At the r²SCAN+rVV10 level, La6RuIr2Cl3 (lanthanum ruthenium iridium chloride) in C2/m shows an absorption cross section per unit volume of a small sphere in water from 400 to 700 nm of 12 μm²/μm³ and an absorption cross section per unit volume of a small sphere in water from 700 to 1350 nm of 8.3 μm²/μm³.
At the r²SCAN + SOC level, FeRh4Ge2 in R-3m shows a spin magnetisation of 0.50 T.